Task: estimate the r²SCAN result for the (001) surface of Sc6Ir2O (scandium iridium oxide) (P2_1/c, #14).
Answer: surface energy γ 1.4 J/m^2

Task: estimate the r²SCAN result for Al2 Ca1 O12 Ta2 Zn3 (Pn-3, #201).
Answer: crystal density 6.87 g/cc, energy relative to the most stable decomposition products 88 meV atom⁻¹ and cohesion energy 5.90 eV per atom

Task: estimate the r2SCAN with spin–orbit coupling result for holes in HfTi2Pd4Sb4 (hafnium titanium palladium antimonide) (I-42m, #121) (remark: The undoped crystal's own electrons and holes change the coefficient by 10 μV/K or more up to 10¹⁸ per cm³ at 600 K and up to 10¹⁹ at 900 K, and the second set's often at heavier doping and lower temperature too. Those values hang on the gap, and on giving electrons and holes the same relaxation time).
Answer: Seebeck coefficient (1e+18 cm⁻³ doping, 900 K) 111 μV/K, Seebeck coefficient (1e+19 cm⁻³ doping, 900 K) 364 μV/K, Seebeck coefficient (1e+20 cm⁻³ doping, 900 K) 377 μV/K and Seebeck coefficient (1e+21 cm⁻³ doping, 900 K) 190 μV/K

Task: estimate the r2SCAN+rVV10 result for a-B55C28H17 (2.052 g/cc) (remark: a learned potential made the glass; this method failed its lab check; its conductivities tend to be low).
Answer: Allen–Feldman thermal conductivity κAF at T = 600 K 1.77 W/m-K

Q: What does r2SCAN+rVV10 give for Br7 Cs2 I1 (I4/mmm, #139)?
A: The conduction-band effective mass is 0.54 m₀.

Q: What does r2SCAN+rVV10 give for Cd3ZnTe4 (I-42m)?
A: The rms thermal displacement of Cd atoms parallel to c at 298 K is 0.149 Å, the Cd RMS displacement ⊥ c at 298 K is 0.149 Å, the rms thermal displacement of Zn atoms parallel to c at 298 K is 0.137 Å, the Zn RMS displacement ⊥ c at 298 K is 0.140 Å, the rms thermal displacement of Te atoms parallel to c at 298 K is 0.124 Å and the Te RMS displacement ⊥ c at 298 K is 0.125 Å.

Task: estimate the r²SCAN result for NbRhP (niobium rhodium phosphide) (Pnma, #62).
Answer: bulk modulus K 246 GPa

Task: estimate the r²SCAN result for CaLaY2S4 (calcium lanthanum yttrium sulfide) (P2/m, #10).
Answer: imaginary dielectric function ε2 (interband only) at 0.5 eV 58, imaginary dielectric function ε2 (interband only) at 0.75 eV 16, imaginary dielectric function ε2 (interband only) at 1 eV 5.2, imaginary dielectric function ε2 (interband only) at 1.25 eV 2.6, imaginary dielectric function ε2 (interband only) at 1.5 eV 1.7 and imaginary dielectric function ε2 (interband only) at 2 eV 1.8

Q: What does r²SCAN give for L12 Fe3Ga?
A: The E_f is -0.1 eV per atom.

Q: What does r2SCAN+rVV10 give for a neutral As-site vacancy in As1 Se3 Si1 (R-3, #148) (at the As-rich extreme)?
A: The unrelaxed E_form is 2.48 eV.

Q: What does r2SCAN+rVV10 give for a film of LaRh(010) on Ba5Sb4(100)?
A: The shortest distance across the interface is 2.76 Å and the interface dipole barrier is -1.37 eV.

Task: estimate the r²SCAN result for the Pd-Au-Al compound Pd8AuAl (P4/m, #83).
Answer: shear modulus of elasticity 47 GPa and modulus of elasticity in tension 130 GPa

Q: What does r²SCAN give for the (110) surface of SmCu4Ag (F-43m) (ending in half a plane of Cu over SmCu2Ag)?
A: The vacuum work function is 3.8 eV.

Task: estimate the r2SCAN shifted to the HSE06 gap result for BaNb2N4 (barium niobium nitride) (Cc, #9).
Answer: long-wavelength index of refraction 2.41, high-frequency dielectric constant 5.81, real part of the complex refractive index at 589 nm 2.57, long-wavelength Δn 0.135, optical birefringence at 589 nm 0.149 and reciprocal dispersive power 11

Q: What does r²SCAN give for the Mg-Pt-In compound Mg2PtIn8 (P4/mmm, #123)?
A: The unscreened plasma energy of the conduction electrons is 6.74 eV, the minimum Drude plasma frequency over polarization directions is 5.78 eV, the first (lowest) plasmon energy is 11.71 eV, the LSPR quality factor −ε′/ε″ (λ = 633 nm) is 1.5, the solar absorptance of an opaque sample is 16 % and the daylight transmittance of a 10 nm film is 14 %.

Q: What does r2SCAN+rVV10 give for C8H17NSSi (P-1, #2)?
A: The electric field gradient (EFG) Vzz at nitrogen nuclei is -6.64 ×10²¹ V/m², the asymmetry parameter of the electric field gradient at N is 0.05, the magnitude of the N quadrupole coupling constant is 3.28 MHz, the highest-frequency N NQR line is 2.51 MHz, the electric field gradient (EFG) Vzz at silicon nuclei is 0.83 ×10²¹ V/m² and the asymmetry parameter of the electric field gradient at Si is 0.21.

Q: What does HSE06 give for CoSnO3 (cobalt tin oxide) (R-3, #148) ([0001] axis strained uniaxially by -1%)?
A: The mean ε_trans is 0.222 %.

Task: estimate the r²SCAN result for a neutral Sc-site vacancy in Ba5ScTi4O15 (barium scandium titanium oxide) (Cm, #8) (at the Sc-rich extreme).
Answer: unrelaxed E_form 14.90 eV

Task: estimate the r2SCAN shifted to the HSE06 gap with spin–orbit coupling result for KBiGeTe3 (P3m1).
Answer: calculated absorption onset energy minus bandgap 0.33 eV, photon energy hν at the 10 per micron onset of direct absorption 1.15 eV, absorption coefficient at 589 nm from direct transitions 54 per μm and theoretical maximum power conversion efficiency of a 0.5 μm thick solar cell from direct absorption 14.8 %

Q: What does HSE06 give for the (001) surface of ScNbCo2Bi2 (Pmn21) (ending in half a plane of Co over Co and NbBi, from the bulk band edges)?
A: The surface electron affinity χ is 2.9 eV.

Task: estimate the r²SCAN result for the Zr-Cu compound ZrCu3 (Pmmn, #59).
Answer: atomic volume 14 Å³/atom

Q: What does r2SCAN with spin–orbit coupling give for electrons as charge carriers in F1 N1 Si2 Sr6 (Fm-3m, #225) (remark: The undoped crystal's own electrons and holes change the coefficient by 10 μV/K or more up to 10¹⁹ per cm³ at 600 K and up to 10¹⁹ at 900 K, and the second set's often at heavier doping and lower temperature too. Those values, of which some even have their sign reversed, hang on the gap, and on giving electrons and holes the same relaxation time. r2SCAN usually makes a gap too narrow. HSE06 gives these bands a gap of 0.38 eV)?
A: The maximum PF/τ at 900 K with a Seebeck coefficient of at least 100 μV/K in magnitude is 20 ×10¹⁰ W/(m K² s).

Q: What does r2SCAN+rVV10 give for LiAlTe2 (I-42d)?
A: The largest phonon frequency in the Brillouin zone is 369 cm⁻¹, the highest LO phonon frequency at Γ is 359 cm⁻¹, the first moment of the normalized phonon density of states is 195 cm⁻¹, the Debye temperature θD from the average phonon frequency is 374 K, the largest gap in the phonon spectrum is 132 cm⁻¹ and the ZPE is 36.3 meV atom⁻¹.

Q: What does r²SCAN give for TaMnFeGe (tantalum manganese iron germanide) (F-43m, #216)?
A: The largest component of the Pockels tensor is 0.16 pm/V, the maximum n³r is 23.2 pm/V, the max. EO figure of merit n³r/εr (εr parallel to the field) is 0.38 pm/V and the optical index n is 5.278.